Computed values

r2SCAN+rVV10 gives a ferroelectric orthorhombic HfO2(110)/Fe(110) junction (remark: an idealized interface; this method failed its lab check) a frozen-ion inverse interfacial capacitance of -0.7 m²/F and an interface contribution to EOT (frozen ions) of -0.2 Å.